CsKAl2Pb2 (P4mm) (on the lattice of CsKIn2Pb2) was studied in SevenNet-0 (machine-learned potential) (remark: without LO-TO splitting), where its top optical phonon equals 189 cm-1.

Within PBEsol, AgBiIn2S2 (I-4m2) (remark: without LO-TO splitting) is found to have a top optical phonon of 260 cm-1.

Cd(H2PO4)2·2H2O (P21/c) was studied in r2SCAN+rVV10 (remark: without LO-TO splitting), where its top optical phonon equals 3373 cm-1.

Within SevenNet-0 (machine-learned potential), K3NaO2 (P-4m2) (remark: without LO-TO splitting) is found to have a top optical phonon of 272 cm-1.

NbP5Sc4 (Immm) was studied in SevenNet-l3i5 (machine-learned potential) (remark: without LO-TO splitting), where its top optical phonon equals 327 cm-1.

Within r2SCAN, Cd2O7Sb2 (Fd-3m) (remark: without LO-TO splitting) is found to have a top optical phonon of 831 cm-1.

Within r2SCAN+U, CuCoCrF6 (P-31c) (remark: without LO-TO splitting) is found to have a top optical phonon of 540 cm-1.

Within PBEsol, In5NiY3 (P-62m) (remark: without LO-TO splitting) is found to have a top optical phonon of 174 cm-1.

Within HSE06, A15 AuNb3 (under biaxial strain of +1% in the (110) plane) (remark: without LO-TO splitting) is found to have a top optical phonon of 205 cm-1.

NbSSe3Ti (P3m1) was studied in r2SCAN+D3(BJ) (remark: without LO-TO splitting), where its top optical phonon equals 367 cm-1.

MnNb3S6 (P6_322) was studied in r2SCAN (remark: without LO-TO splitting), where its top optical phonon equals 409 cm-1.

Ca3CdO4 (Pmmm) (under biaxial strain of -1% in the (001) plane) was studied in r2SCAN (remark: without LO-TO splitting), where its top optical phonon equals 469 cm-1.

Within r2SCAN, MoN3Y (C2/c) (remark: without LO-TO splitting) is found to have a top optical phonon of 1000 cm-1.

NpPt2Ge2 (I4/mmm) was studied in r2SCAN (remark: not the ground state; doubtful: it relaxed to a cell whose proportions differ from the given one's by over 8%; without LO-TO splitting), where its top optical phonon equals 243 cm-1.

BrCl5Li2Sr2 (P1) (using the Li2Ca2BrCl5 cell parameters) was studied in HSE06 (remark: without LO-TO splitting), where its top optical phonon equals 304 cm-1.

Within r2SCAN, Sn4SSe2Te (P2/m) (remark: without LO-TO splitting) is found to have a top optical phonon of 156 cm-1.

Within r2SCAN, BaInNbO6Sr (F-43m) (remark: has imaginary modes; without LO-TO splitting) is found to have a top optical phonon of 826 cm-1.

Within CHGNet 0.3.0 (machine-learned potential), AlCoMn2 (F-43m) ([110], [001] shear strain component = +3%) (remark: without LO-TO splitting) is found to have a top optical phonon of 316 cm-1.

Within PBEsol, Nb8Tl (I4/mmm) (remark: without LO-TO splitting) is found to have a top optical phonon of 237 cm-1.

AlHPRb (P6_3mc) (under biaxial strain of -1.5% in the (0001) plane) was studied in HSE06 (remark: without LO-TO splitting), where its top optical phonon equals 1706 cm-1.

RuSeS (P213) was studied in r2SCAN (remark: without LO-TO splitting), where its top optical phonon equals 368 cm-1.

Within r2SCAN+rVV10, AgCl4CsTl2 (Cmcm) (remark: has imaginary modes; without LO-TO splitting) is found to have a top optical phonon of 220 cm-1.

Al3NbRh2 (P4/mmm) ((001) in-plane biaxial strain of +2%, no out-of-plane cell relaxation) was studied in HSE06 (remark: without LO-TO splitting), where its top optical phonon equals 395 cm-1.

Within PBEsol, InSn3 (I4/mmm) (remark: without LO-TO splitting) is found to have a top optical phonon of 110 cm-1.

Within PBEsol, WNb2VC4 (Pmm2) (remark: without LO-TO splitting) is found to have a top optical phonon of 722 cm-1.

NbCuAl (P63/mmc) was studied in LDA (remark: without LO-TO splitting), where its top optical phonon equals 387 cm-1.

Within r2SCAN, AgCa2GaRh (Imm2) (using the Ca2RhCuGa cell parameters) (remark: without LO-TO splitting) is found to have a top optical phonon of 268 cm-1.

Au5Sn (R32) was studied in r2SCAN (remark: without LO-TO splitting), where its top optical phonon equals 133 cm-1.

HfLi2O3 (C2/c) was studied in r2SCAN (remark: without LO-TO splitting), where its top optical phonon equals 755 cm-1.

Within GFN1-xTB (tight binding), CGe3Si2 (I-4m2) (remark: without LO-TO splitting) is found to have a top optical phonon of 436 cm-1.

Within PET-OMAD-S (machine-learned potential), Ag3SbTe3 (R3c) (remark: without LO-TO splitting) is found to have a top optical phonon of 159 cm-1.

Within r2SCAN+rVV10, Mg3SSe2 (Cc) (remark: without LO-TO splitting) is found to have a top optical phonon of 336 cm-1.